Computed values

TaSnSSe3 (Pm, No. 6), free-standing 2D crystal, 1 layer by rVV10 -> cleavage energy 0.38 J/m2